Within r2SCAN, VCr2Ga in Ama2, No. 40 (T/K = 600) (remark: metallic, and in good metals electrons carry most of the heat; the lattice part leaves out scattering by electrons, so may be too high) is found to have a κ_ph of 8.3 W/(m K), a κ_lat without phonon-isotope scattering of 8.4 W/(m K), a lattice thermal conductivity at a grain size of 100 nm of 6.9 W/(m K), a lattice thermal diffusivity of 2.9 mm²/s, a heat capacity at constant volume (C_v) of 2.89 MJ/(m³ K) and a heat-capacity-weighted anharmonic phonon linewidth as a percentage of frequency of 0.64.
NbNi3 in Pmmn (+1.6% biaxial strain in the (010) plane) was studied in r2SCAN, where its largest Nb–ligand distance in the first coordination shell equals 2.648 Å and its perpendicular strain ε_⊥ along the (010) normal equals -1.145 %.
C8H10CdCl2N4 in Pc was studied in r²SCAN+rVV10, where its elastic tensor component C46 equals -2.2 GPa.
InGaAlVAs4 in Pm was studied in PBEsol, where its lowest q = 0 optical phonon frequency ν_opt (minus sign if imaginary) equals 38.91 1/cm.